Simulation summary

1. LiFeCr4O8 in F-43m: r2SCAN+U phonon entropy at 50 K 6 J/(mol K), phonon entropy at 100 K 28 J/(mol K), phonon entropy at 200 K 109 J/(mol K), phonon entropy at 298 K 195 J/(mol K), phonon entropy at 600 K 398 J/(mol K), phonon entropy at 1000 K 566 J/(mol K)
2. WNb₂Ba₄O₁₂ in R3m, no. 160: r2SCAN phonon entropy at 50 K 42 J/(mol K), phonon entropy at 100 K 139 J/(mol K), phonon entropy at 200 K 317 J/(mol K), phonon entropy at 298 K 458 J/(mol K), phonon entropy at 600 K 749 J/(mol K), phonon entropy at 1000 K 982 J/(mol K)
3. LaBS₃ in Pna2₁, no. 33: r2SCAN phonon entropy at 50 K 14.0 J/(mol K), phonon entropy at 100 K 44.0 J/(mol K), phonon entropy at 200 K 96.0 J/(mol K), phonon entropy at 298 K 134.5 J/(mol K), phonon entropy at 600 K 212.0 J/(mol K), phonon entropy at 1000 K 273.0 J/(mol K)
4. Al5As2PSe3 in Pmm2: r2SCAN phonon entropy at 50 K 32 J/(mol K), phonon entropy at 100 K 97 J/(mol K), phonon entropy at 200 K 216 J/(mol K), phonon entropy at 298 K 306 J/(mol K), phonon entropy at 600 K 484 J/(mol K), phonon entropy at 1000 K 620 J/(mol K)
5. ordered Mg₀.₂Cd₀.₈S in R3m, no. 160: r2SCAN+rVV10 phonon entropy at 50 K 11.4 J/(mol K), phonon entropy at 100 K 26.2 J/(mol K), phonon entropy at 200 K 50.8 J/(mol K), phonon entropy at 298 K 68.2 J/(mol K), phonon entropy at 600 K 101.4 J/(mol K), phonon entropy at 1000 K 126.6 J/(mol K)
6. CrNbN in P4/nmm: r2SCAN phonon entropy at 50 K 1.5 J/(mol K), phonon entropy at 100 K 11.1 J/(mol K), phonon entropy at 200 K 36.3 J/(mol K), phonon entropy at 298 K 57.6 J/(mol K), phonon entropy at 600 K 103.5 J/(mol K), phonon entropy at 1000 K 140.1 J/(mol K)
7. Ag2CrO4 in Pnma: r2SCAN phonon entropy at 50 K 38.5 J/(mol K), phonon entropy at 100 K 85.4 J/(mol K), phonon entropy at 200 K 156.8 J/(mol K), phonon entropy at 298 K 208.6 J/(mol K), phonon entropy at 600 K 315.0 J/(mol K), phonon entropy at 1000 K 399.7 J/(mol K); vs observed: standard entropy 217.6 J/(mol K) (orthorhombic, 298.15 K)
8. Al₈Fe₄Hf in I4/mmm, no. 139: r2SCAN phonon entropy at 50 K 14 J/(mol K), phonon entropy at 100 K 66 J/(mol K), phonon entropy at 200 K 196 J/(mol K), phonon entropy at 298 K 302 J/(mol K), phonon entropy at 600 K 512 J/(mol K), phonon entropy at 1000 K 673 J/(mol K)
9. NiSi2 in Fm-3m: r2SCAN phonon entropy at 50 K 2.4 J/(mol K), phonon entropy at 100 K 12.0 J/(mol K), phonon entropy at 200 K 39.3 J/(mol K), phonon entropy at 298 K 62.7 J/(mol K), phonon entropy at 600 K 110.7 J/(mol K), phonon entropy at 1000 K 147.9 J/(mol K); vs observed: standard entropy 65.3 J/(mol K) (298 K)
10. TiAs in P6₃/mmc, no. 194: r2SCAN phonon entropy at 50 K 3.0 J/(mol K), phonon entropy at 100 K 14.6 J/(mol K), phonon entropy at 200 K 38.4 J/(mol K), phonon entropy at 298 K 55.8 J/(mol K), phonon entropy at 600 K 89.0 J/(mol K), phonon entropy at 1000 K 114.2 J/(mol K)
11. Hg2SnSe4 in I-4: r2SCAN+rVV10 phonon entropy at 50 K 70.7 J/(mol K), phonon entropy at 100 K 147.0 J/(mol K), phonon entropy at 200 K 251.3 J/(mol K), phonon entropy at 298 K 317.1 J/(mol K), phonon entropy at 600 K 436.8 J/(mol K), phonon entropy at 1000 K 525.7 J/(mol K)
12. Co3FeO8 in Cc: r2SCAN+U phonon entropy at 50 K 6 J/(mol K), phonon entropy at 100 K 28 J/(mol K), phonon entropy at 200 K 96 J/(mol K), phonon entropy at 298 K 168 J/(mol K), phonon entropy at 600 K 341 J/(mol K), phonon entropy at 1000 K 484 J/(mol K)
13. Cs₂B₁₂H₁₂ in Fm3̄, no. 202: r2SCAN phonon entropy at 50 K 52 J/(mol K), phonon entropy at 100 K 109 J/(mol K), phonon entropy at 200 K 187 J/(mol K), phonon entropy at 298 K 265 J/(mol K), phonon entropy at 600 K 507 J/(mol K), phonon entropy at 1000 K 757 J/(mol K)
14. InFeBa₂O₅ in Cmc2₁, no. 36: r2SCAN+U phonon entropy at 50 K 24.3 J/(mol K), phonon entropy at 100 K 73.8 J/(mol K), phonon entropy at 200 K 164.7 J/(mol K), phonon entropy at 298 K 234.9 J/(mol K), phonon entropy at 600 K 378.0 J/(mol K), phonon entropy at 1000 K 489.6 J/(mol K)
15. NbFeF₆ in P1̄, no. 2: r2SCAN+U phonon entropy at 50 K 20.8 J/(mol K), phonon entropy at 100 K 66.4 J/(mol K), phonon entropy at 200 K 150.4 J/(mol K), phonon entropy at 298 K 214.4 J/(mol K), phonon entropy at 600 K 341.6 J/(mol K), phonon entropy at 1000 K 440.8 J/(mol K)
16. CoSbS in P2₁3, no. 198: r2SCAN phonon entropy at 50 K 4.2 J/(mol K), phonon entropy at 100 K 19.2 J/(mol K), phonon entropy at 200 K 52.5 J/(mol K), phonon entropy at 298 K 78.0 J/(mol K), phonon entropy at 600 K 127.5 J/(mol K), phonon entropy at 1000 K 165.0 J/(mol K)